When Ti$_{3}$WFe$_{2}$ (space group P4/mmm) is calculated with PBEsol+DMFT, the electronic heat capacity coefficient γ is 10.698 mJ/(mol K²). When Ti$_{3}$Co$_{2}$Li$_{3}$ (space group P$\bar{6}$2m) is calculated with PBEsol+DMFT, the electronic heat capacity coefficient γ is 14.504 mJ/(mol K²). We ran PBEsol+DMFT on Ti$_{2}$W$_{3}$ (space group R$\bar{3}$m) and found that its electronic heat capacity coefficient γ is 14.710 mJ/(mol K²). When Hf$_{5}$Mn$_{4}$Cu (space group P4/mmm) (+2.4% [110] uniaxial strain, lateral dimensions fixed) is calculated with PBEsol+DMFT, the electronic heat capacity coefficient γ is 45.72 mJ/(mol K²). When the La$_{3}$RhAl$_{3}$Sn$_{2}$(10$\bar{1}$0) surface (space group P$\bar{6}$2m) (12.9 Å thin film) is calculated with PBEsol+DMFT, the electronic heat capacity coefficient γ is 13.293 mJ/(mol K²). We ran PBEsol+DMFT on MoFe2AlN (space group P4/mmm) and found that its electronic heat capacity coefficient γ is 66.25 mJ/(mol K²). We ran PBEsol+DMFT on V$_{3}$S$_{2}$ (space group I4/mmm) (pressure: 1.5 GPa) and found that its electronic heat capacity coefficient γ is 8.900 mJ/(mol K²). When HfTiAsP (space group P$\bar{6}$m2) is calculated with PBEsol+DMFT, the electronic heat capacity coefficient γ is 3.364 mJ/(mol K²).